Computed values

1. Ca2N2Zn in I4/mmm: PBEsol+D3(BJ) unit cell volume (Z = 2) 150.8 Å³, volume per atom 15.08 Å³